Calculated properties

| crystal | symmetry | case | method | remark | result |
|---|---|---|---|---|---|
| Li2PdSc4Si8O24 | P-1, no. 2 | - | DFT (r2SCAN) | - | net magnetic moment 0.00 μB per atom |
| Y2ZnS4 | Pnma, no. 62 | Zn-on-S antisite defect, site 8d at 0.17 0.52 0.25 | DD-RSH-CAM | further charges may be stable | transition level above valence band (+4/+2) 1.75 eV; transition level below conduction band (+4/+2) 2.23 eV; transition level above valence band (+2/0) 2.94 eV; transition level below conduction band (+2/0) 1.03 eV; transition level above valence band (0/-1) 3.76 eV; transition level below conduction band (0/-1) 0.21 eV |
| LiLaO2 | P2_1/c, no. 14 | - | DFT (r2SCAN) | - | formation energy -3.04 eV per atom |
| alpha-CaAlF5 | C2/c, no. 15 | conduction electrons | HSE06 + spin-orbit coupling | - | highest power factor over relaxation time (300 K) 3.2 ×10¹⁰ W/(m K² s); highest power factor over relaxation time (600 K) 8.9 ×10¹⁰ W/(m K² s); highest power factor over relaxation time (900 K) 16 ×10¹⁰ W/(m K² s) |
| Ag2CdSiTe4 | I-42m, no. 121 | substitutional Sm on the Cd site | r2SCAN+rVV10 with HSE06 band edges | 4f levels left out | transition level above valence band (+1/0) 1.10 eV; transition level below conduction band (+1/0) 0.01 eV |
| Hf2Al | P63/mmc | - | DFT (r2SCAN) | - | volume 19.7 Å³ per atom |
| NaMgSbCl6 | P312, no. 149 | - | hybrid DFT (HSE06) | - | computed band gap 4.16 eV |
| Cd4SeTe3 | P-4m2 | - | DFT (PBEsol) | - | volume 32.6 Å³ per atom |
| Cu2MnTe3 | Imm2, no. 44 | - | DFT (r2SCAN) | - | net magnetic moment 0.58 μB per atom |
| V2WBr12 | C2/m, no. 12 | - | r2SCAN+U+rVV10 | - | elastic constant (C11) 38.8 GPa; elastic constant (C12) 11.8 GPa; elastic constant (C13) 6.6 GPa; elastic constant (C22) 41.1 GPa; elastic constant (C23) 5.8 GPa; elastic constant (C33) 29.1 GPa |
| Na2PdSe2 | Cmc2_1, no. 36 | - | DFT (r2SCAN) | - | elastic constant (C44) 17.7 GPa; elastic constant (C55) 8.0 GPa; elastic constant (C66) 12.9 GPa |
| ThRu2GeSi | I4mm | - | DFT (r2SCAN) | - | computed band gap with spin-orbit coupling 0.00 eV |
| Ca2YNi4Ga2 | C2/m, no. 12 | - | DFT (r2SCAN) | - | interband ε2 (3 eV) 8.1; interband ε2 (5 eV) 5.2 |
| LiTaFeGe | F-43m, no. 216 | - | r2SCAN shifted to the HSE06 gap | - | refractive index at long wavelengths 4.43; electronic permittivity 19.6; refractive index at 589 nm 5.86; onset of direct absorption at 1 per μm 2.28 eV; computed onset above band gap 0.69 eV; onset of direct absorption at 10 per μm 2.34 eV |
| Ga2AlN3 | Imm2 | N on Al's site, in the growth that favours it most | r2SCAN with HSE06 band edges | - | formation energy with Fermi level in mid gap 8.83 eV |
| FrMnAtO6 | P312, no. 149 | - | r2SCAN+U | - | volume 18.3 Å³ per atom |
| LiAg3I4 | I-42m, no. 121 | +1% biaxial strain in the (001) plane | DFT (PBEsol) | - | volume 33.2 Å³ per atom |
| anhydrite (CaSO4) | Cmcm, no. 63 | conduction electrons | HSE06 + spin-orbit coupling | - | highest power factor over relaxation time (300 K) 3.0 ×10¹⁰ W/(m K² s); highest power factor over relaxation time (600 K) 8.3 ×10¹⁰ W/(m K² s); highest power factor over relaxation time (900 K) 16 ×10¹⁰ W/(m K² s) |
| Sc3Ga5O12 | Ia-3d, no. 230 | substitutional N on the O site, in the growth that favours it most | r2SCAN with HSE06 band edges | further charges may be stable | formation energy with Fermi level in mid gap 2.21 eV |
| LiNbO3-type ZnSnO3 | R3c, no. 161 | - | the Wannier-Mott model (on r2SCAN's masses and permittivity) | by the Wannier-Mott model | computed binding energy of the exciton that the optical gap counts 0.15 eV |
| rutile TiO2 | P42/mnm | Pt on Ti's site | r2SCAN with HSE06 band edges | - | transition level above valence band (-1/-2) 2.87 eV; transition level below conduction band (-1/-2) 0.52 eV |
| melt-quenched amorphous La2Hf2O7 | - | interstitial Ag atom | hybrid DFT (HSE06) | this method missed its lab check; a learned potential made the glass | standard deviation over sites of the vertical level above valence band (charge +2 to +1) 0.21 eV; standard deviation over sites of the vertical level above valence band (charge 0 to +1) 0.50 eV; standard deviation over sites of the vertical level above valence band (charge 0 to -1) 0.37 eV; standard deviation over sites of the vertical level above valence band (charge -1 to 0) 0.35 eV |
| Ti4FeRh(110) slab | P4/mmm, no. 123 | 8.5 Å film | vdW-DF2 | doubtful: it includes the strain energy of another functional's geometry | surface energy 1.74 J/m² |
| Sc7Mg5 | Cm, no. 8 | - | DFT (r2SCAN) | - | mean Bader charge (Mg) -0.30 e |